crystal, symmetry, system, method, remark, result
monoclinic CoW2MgP4, "P21/m, monoclinic", -, r2SCAN+rVV10, -, mass density 8.18 g/cc; decomposition energy (negative if stable) 94 meV atom⁻¹; energy of cohesion 5.18 eV per atom; D(EF) 0.37 per eV per atom
orthorhombic AlInCo2O6, "Pna21, orthorhombic", -, r2SCAN+U, -, mass density 5.95 g/cc
Hf6ZrTiN2, Fm-3m, -, r²SCAN, -, mass density 11.46 g/cc; mean nearest-neighbor separation 2.424 angstrom; unit cell dimension a 8.953 angstrom; average distance d_avg from Zr to the 12 nearest atoms 3.166 angstrom; average distance d_avg from Ti to the 12 nearest atoms 3.166 angstrom
rhombohedral Al4Si4C7, "R-3m, rhombohedral", -, r²SCAN, -, mass density 3.10 g/cc; decomposition energy (negative if stable) 75 meV atom⁻¹; energy of cohesion 5.94 eV per atom
amorphous Al73Ti22La5 oxide, -, -, r2SCAN+rVV10, a learned potential made the glass, ρ 3.512 g/cc; Young's modulus E 128.867 GPa; mean cation coordination number 4.926; average bond length d_avg 1.893 angstrom; formation energy per atom -3.265 eV per atom
rhombohedral TiZrSc2YN5, "R3m, rhombohedral", -, r²SCAN, -, mass density 5.51 g/cc; decomposition energy (negative if stable) 56 meV atom⁻¹; D(EF) 0.25 per eV per atom
orthorhombic Th2K2S5, "Cmce, orthorhombic", -, r2SCAN+rVV10, -, mass density 4.97 g/cc; decomposition energy (negative if stable) 22 meV atom⁻¹; energy of cohesion 5.40 eV per atom
non-crystalline SiO0.82N0.79, -, -, r2SCAN+rVV10, a learned potential made the glass, ρ 2.677 g/cc; Young's modulus E 155 GPa; mean cation coordination number 4.00; average bond length d_avg 1.692 angstrom; formation energy per atom -1.90 eV per atom
rhombohedral Ti3Sc4O12, "R-3, rhombohedral", -, r²SCAN, -, mass density 4.23 g/cc; energy of cohesion 6.92 eV per atom
TaNi15Sb4, P4/mmm, -, r²SCAN, -, mass density 10.29 g/cc; decomposition energy (negative if stable) 36 meV atom⁻¹; energy of cohesion 4.53 eV per atom; D(EF) 0.68 per eV per atom
orthorhombic RhY3, "Pnma, orthorhombic", nonmagnetic calculation, r²SCAN, -, mass density 5.63 g/cc; energy of cohesion 4.96 eV per atom; D(EF) 1.233 per eV per atom
cubic Co4MnY, "F-43m, cubic", -, r²SCAN, -, mass density 7.53 g/cc